First-principles data

GW (G₀W₀@PBE) predicts that half-Heusler TiNiSi (external pressure of 5 GPa) has a calculated bandgap of 1.17 eV. GW (G₀W₀@PBE) predicts that AlB3N4 (space group P-43m) (+2.25% shear strain between [110] and [001]) has a calculated bandgap of 4.99 eV.